Simulation summary

PBEsol run on Li6B7C5 (P-62m) finished: D_calc = 2.11 g/cc, signed distance to the hull of all other phases (positive above) = 72 meV/atom, DOS(E_F) = 0.12 per eV per atom
r2SCAN run on Hf3Zn (P4/mmm, #123) finished: D_calc = 12.35 g/cc, mean distance to the closest neighbouring atom = 2.950 Å, cell length a = 3.181 Å, cell length c = 7.980 Å, mean distance d_avg of the 12 nearest atoms from the Zn site = 2.987 Å